HSE06 with spin–orbit coupling predicts that holes in Ba2Mg3F10 in C2/m (remark: The holes are so heavy that they may hop rather than move in bands, which the calculation assumes) has a Seebeck coefficient at 600 K (doping 1e+18 per cm³) of 814 μV/K, a Seebeck coefficient at 600 K (doping 1e+19 per cm³) of 616 μV/K, a Seebeck coefficient at 600 K (doping 1e+20 per cm³) of 418 μV/K and a Seebeck coefficient at 600 K (doping 1e+21 per cm³) of 222 μV/K.